With DFT (r2SCAN), we obtain for LaNi$_5$In$_7$ in Imm2 a unscreened plasma energy of free electrons of 2.68 eV, a least unscreened plasma energy over polarisations of 2.31 eV, a lowest plasmon of 12.67 eV, a sunlight absorbed by an opaque piece of 42 %, a daylight through a 10 nm film of 24 % and a width of hyperbolic range of 0.00 eV.

With r²SCAN+rVV10 with HSE06 band edges, we obtain for N at the O position in C$_6$H$_5$K$_2$NaO$_7$ in P$\bar{1}$ (2i Wyckoff site with reduced coordinates (0.41, 0.09, 0.2)) an emission width at 300 K (hole capture at charge -1) of 0.69 eV.

With r²SCAN+rVV10, we obtain for cubic CoCr$_2$O$_4$(111) on top of hexagonal WSe$_2$(0001) a work of separation of 0.313 J/m², a shortest distance across of 2.65 Å and an interface dipole of 0.498 eV.

Calculations on Ta at the Lu position in β-Lu$_2$Si$_2$O$_7$ (25% Ta-doped) with DFT-LDA yield a net spin moment of the cell of 2 μB and a largest spin moment on one atom of 1.286 μB.

Calculations on NiCoTe$_2$ in Ibam with r²SCAN+rVV10 yield an electrons per atom (filled shells, Ni 3d) of 8.9, a band centre from the Fermi level (filled shells, Ni 3d) of -2.06 eV, an electrons per atom (filled shells, Co 3d) of 7.8, a band centre from the Fermi level (filled shells, Co 3d) of -2.51 eV, an electrons per atom (filled shells, Te 5s) of 1.9 and a band centre from the Fermi level (filled shells, Te 5s) of -11.84 eV.

With MACE-MPA-0+D3(BJ) (machine-learned potential), we obtain for a two-dimensional (2D) nanosheet of Zr$_3$Ti$_2$S$_{10}$ in C2/m (thickness 1 layer) (remark: doubtful) a formation energy of -1.43 eV per atom.

With DFT (r2SCAN), we obtain for Hg$_2$P$_3$Cl in C2/c a bulk over shear modulus of 2.12, a longitudinal sound speed of 3.74 km/s, a transverse sound speed of 2.01 km/s, a mean sound speed of 2.25 km/s, a Debye temperature of 238 K and a minimum lattice thermal conductivity of 0.55 W/(m K).

Calculations on CaLa3Ru in Pm-3m with DFT (r2SCAN) yield a bulk modulus of 39 GPa.

Calculations on C$_{14}$H$_{21}$NO in P2$_1$ with r²SCAN+rVV10 shifted to the HSE06 gap yield a refractive index at long wavelengths of 1.65, an electronic permittivity of 2.73, a refractive index at 589 nm of 1.67, a birefringence at long wavelengths of 0.036, a birefringence at 589 nm of 0.037 and a Abbe number of 41.

Calculations on GaPSnSr2 in P21/m with r²SCAN+rVV10 yield a bulk over shear modulus of 1.60, a longitudinal sound speed of 3.97 km/s, a transverse sound speed of 2.32 km/s, a mean sound speed of 2.57 km/s, a Debye temperature of 246 K and a minimum lattice thermal conductivity of 0.49 W/(m K).

Calculations on MgHg4Te5 in I-4m2 with DFT (r2SCAN) yield a shear modulus of 14 GPa and a Young's modulus of 37 GPa.

Calculations on SrPd2As2 in P4/nmm with DFT (r2SCAN) yield a volume of 20.0 Å³ per atom.

With r²SCAN with HSE06 band edges, we obtain for Al at the Mg position in Bi$_2$MgO$_4$ in C2/m (remark: further charges may be stable) a transition level above valence band (+1/-1) of 3.21 eV and a transition level below conduction band (+1/-1) of 0.02 eV.

Calculations on Na$_2$LiInBr$_2$Cl$_4$ in P1 (uniaxial [100] strain of +1.6%) with DFT (PBEsol) yield a static dielectric constant of 6.8.

With DFT (r2SCAN), we obtain for L21 Co$_2$CrAl a mean Bader basin volume (Co) of 15.0 Å³, a mean Bader basin volume (Cr) of 10.2 Å³ and a mean Bader basin volume (Al) of 5.2 Å³.

With DFT (r2SCAN), we obtain for UFe2Ni in P4/mmm a unscreened plasma energy of free electrons of 4.45 eV, a least unscreened plasma energy over polarisations of 4.13 eV, a lowest plasmon of 12.36 eV, a sunlight absorbed by an opaque piece of 41 %, a daylight through a 10 nm film of 17 % and a width of hyperbolic range of 0.00 eV.